MgCd$_{2}$Hg$_{2}$Se$_{5}$ (space group C2) by PBEsol (remark: doubtful: it relaxed to a cell whose proportions differ from the given one's by over 8%) → cell volume V 1124 Å³, number of formula units Z 4
Ti4AuZnC2 (space group P-6m2) by PBEsol → cell volume V (Z = 1) 107.5 Å³
Hg$_{2}$ZnO$_{3}$ (space group Cmc2$_{1}$) by SevenNet-l3i5 (machine-learned potential) → cell volume V (Z = 4) 389.4 Å³
rhombohedral Bi2Se3 (space group R-3m) by GFN1-xTB (tight binding) → cell volume V (hexagonal axes, Z = 3) 385.2 Å³